| formula | symmetry | system | functional | average surface stress (f_xx + f_yy)/2 (positive in tension) [N/m] |
|---|---|---|---|---|
| Sc3P2 | Pnma, #62 | (101) face, P (out of Sc2P) termination above 2 Sc (out of Sc2P) and ScP | DFT (r2SCAN) | 0.9 |
| Pt4Rh | I4/m, #87 | (110) face, a half-occupied layer of Rh termination above Pt | DFT (r2SCAN) | 2.8 |
| Cr5B2P | I4/mcm | (001) surface, ending in half a plane of P over 2 Cr | DFT (r2SCAN) | -1.3 |
| MgInGaF6 | P312 | (11-20) surface, ending in F over F and F | DFT (r2SCAN) | 0.2 |
| Bi5MgLa3 | P6_3/mcm, #193 | (0001) face, a half-occupied layer of MgBi2 termination above La3Bi3 | r2SCAN+rVV10 | 0.4 |
| SnCa3S4 | P4/mmm, #123 | (001) face, a half-occupied layer of SnS termination above CaS | DFT (r2SCAN) | 1.3 |
| Fe3Si | Fm-3m | (110) surface, ending in Fe3Si over Fe3Si | DFT (r2SCAN) | 1.9 |
| Sc5S7 | C2/m, #12 | (101) face, S termination above S, S and Sc | DFT (r2SCAN) | 1.3 |
| Y2Pt2In | P4/mbm | (110) surface, ending in half a plane of In over Y | DFT (r2SCAN) | 1.0 |
| MoCa5N5 | Pbcm, #57 | (010) face, N termination above N and 2 Ca | DFT (r2SCAN) | 0.1 |
| CrMn3S6 | R-3, #148 | (10-10) face, CrMn3S6 termination above CrMn3S6 | DFT (r2SCAN) | 0.2 |
| Zr3Zn | Pm-3n | (100) surface, ending in half a plane of Zr over Zr2Zn | DFT (r2SCAN) | 1.4 |
| Pt2Ta | Cmcm, #63 | (100) face, Pt termination above Ta | DFT (r2SCAN) | 3.8 |
| AlBa3O5 | I4/mcm, #140 | (001) face, a half-occupied layer of Ba2O termination above 2 O | DFT (r2SCAN) | 0.6 |
| Ti5CuSb3 | P63/mcm | (0001) surface, ending in half a plane of Ti2Cu over Ti3Sb3 | DFT (r2SCAN) | 1.9 |
| NiPt2Ag | R-3m | (10-11) surface, ending in half a plane of Ni over Pt | DFT (r2SCAN) | 1.9 |